DFT results

| compound | space group | method | remark | result |
|---|---|---|---|---|
| Al2Ru4TaTi | P4/mmm | GAM | - | conventional cell volume 114.6 Å³; number of formula units Z 1 |
| Ti2Hf | P6/mmm | PET-OMat-S (machine-learned potential) | - | conventional cell volume 56.98 Å³; number of formula units Z 1 |
| Cd2TeSe | P-4m2 | LDA | - | volume of the unit cell 120.6 Å³; number of formula units Z 1 |
| BiBaSe3 | P212121 | r²SCAN | - | unit cell volume 1249 Å³; number of atoms in the cell 40 |
| cadmium(II) sulfide | P63/mmc | PBEsol | - | volume of the conventional unit cell 80.39 Å³; number of formula units Z 2; volume per atom 20.10 Å³ |
| Pt5Ni4 | P1 | r²SCAN | - | cell volume V 122.0 Å³; number of formula units Z 1 |
| V16Zn5Ga3C6 | P-6m2 | r²SCAN | - | unit cell volume (Z = 1) 369.9 Å³ |
| TaSSe | P-6m2 | PBE+D3(BJ) | - | conventional cell volume (12 atoms) 237.2 Å³ |
| Zn3HgCdTe5 | R3m | Stillinger-Weber (force field) | - | unit-cell volume (hexagonal axes) 912.9 Å³; number of atoms in the cell 30 |
| TiCoSi | Pnma | r²SCAN | - | unit cell volume 153.6 Å³; number of formula units Z 4 |
| AgSbSe2 | P3m1 | SevenNet-l3i5 (machine-learned potential) | - | cell volume (4 atoms) 125.7 Å³; volume per atom 31.43 Å³ |
| Sn2Si9Ge | Fmm2 | PBE | - | cell volume (48 atoms) 1165 Å³ |
| Al4Pa | I4/mmm | r²SCAN | - | unit cell volume (10 atoms) 190.5 Å³ |
| Be3Ru | Pmmn | r²SCAN | - | cell volume V 73.36 Å³; number of atoms in the cell 8 |
| Sn5S7Se3 | Cm | PET-OMAD-S+D3(BJ) (machine-learned potential) | - | volume of the unit cell 654.0 Å³; number of atoms in the cell 30; volume per atom 21.80 Å³ |
| sodium azide | I4/mcm | optPBE-vdW | - | cell volume (Z = 4) 205.5 Å³ |
| MnGe2Se4 | R-3m | r²SCAN+rVV10 | - | unit cell volume (hexagonal axes) 457.6 Å³; number of formula units Z 3 |
| niobium monophosphide | Fm-3m | PBE | - | unit cell volume (Z = 4) 130.4 Å³ |
| WPbCa2O6 | C2/c | r²SCAN+U | - | cell volume 578.4 Å³; number of atoms in the cell 40; volume per atom 14.46 Å³ |
| U5K8Cs2O20 | I4/mmm | r²SCAN+rVV10 | - | volume of the unit cell (70 atoms) 1273 Å³ |
| 2H-silver gallate | P63/mmc | r²SCAN+U+rVV10 | - | unit cell volume (Z = 2) 94.72 Å³ |
| CuMg5O6 | C2/m | SevenNet-0 (machine-learned potential) | - | conventional cell volume (Z = 2) 232.8 Å³ |
| Zr2PSe2 | R-3m | r²SCAN+D4 | - | volume of the unit cell (hexagonal axes) 339.3 Å³; number of formula units Z 3 |
| Sc3SiTe2 | C2/m | r²SCAN | - | conventional cell volume 575.0 Å³; number of atoms in the cell 24 |
| W2GeSi3 | P4/nmm | r²SCAN+D3(BJ)-ATM+SOC | - | unit-cell volume (12 atoms) 164.3 Å³ |
| chromium disilicide | Fddd | PBEsol | - | unit-cell volume (24 atoms) 277.9 Å³; volume per atom 11.58 Å³ |
| Ti3MoRu2 | P4/mmm | SevenNet-0 (machine-learned potential) | - | cell volume (6 atoms) 90.49 Å³ |
| VMnF6 | R-3 | PET-OMat-S (machine-learned potential) | - | volume of the unit cell (hexagonal axes) 356.8 Å³; number of atoms in the cell 24 |
| potassium hexafluoroiridate(V) | R-3 | r²SCAN | - | volume of the conventional unit cell (hexagonal axes) 350.2 Å³; number of formula units Z 3; volume per atom 14.59 Å³ |
| Ni2Fe2PdCr | Imm2 | HSE06 | not the ground state | conventional cell volume 160.0 Å³; number of formula units Z 2 |
| GaInCd2Ag2 | Pm | r²SCAN | - | volume of the conventional unit cell 119.8 Å³; number of formula units Z 1 |
| Hf2N2O | Cmc21 | PBE | - | cell volume V (Z = 4) 401.0 Å³; volume per atom 20.05 Å³ |